{"compound": "TaW₂", "space_group": "I4/mmm", "method": "WC", "density of states within about 0.2 eV of the Fermi level [states/eV per atom]": 0.381, "mean Fermi velocity [10⁵ m/s]": 8.250}
{"compound": "Br₂CeCl₄Li₂", "space_group": "C2/m", "system": "nonmagnetic calculation", "method": "r2SCAN+rVV10", "calculated least direct gap [eV]": 1.15}